{"compound": "CsNa5Te3", "space_group": "Cmcm, No. 63", "method": "r²SCAN+rVV10", "energy above hull [meV/atom]": 28, "cohesive energy [eV/atom]": 2.67, "density [g/cm³]": 3.49, "formation energy with spin-orbit coupling [eV/atom]": -1.116}